Computed values

Calculations on MnPdRuO6 (space group C2/c) with r2SCAN+U yield a ⟨q_Bader⟩(Mn) of 1.91 e, a ⟨q_Bader⟩(Pd) of 1.53 e, a ⟨q_Bader⟩(Ru) of 2.11 e and a ⟨q_Bader⟩(O) of -0.93 e. With r2SCAN, we obtain for V3Mo3B4 (space group No. 38) a ⟨q_Bader⟩(V) of 0.95 e, a ⟨q_Bader⟩(Mo) of 0.51 e and a ⟨q_Bader⟩(B) of -1.09 e. With r2SCAN, we obtain for Y2ScPt4Ga3 (space group No. 115) a ⟨q_Bader⟩(Y) of 1.82 e, a ⟨q_Bader⟩(Sc) of 1.57 e, a ⟨q_Bader⟩(Pt) of -1.47 e and a ⟨q_Bader⟩(Ga) of 0.22 e. Calculations on Ba2Zr6BCl17 (space group I4/m) with r2SCAN+rVV10 yield a ⟨q_Bader⟩(Ba) of 1.65 e, a ⟨q_Bader⟩(Zr) of 1.90 e, a ⟨q_Bader⟩(B) of -2.36 e and a ⟨q_Bader⟩(Cl) of -0.72 e.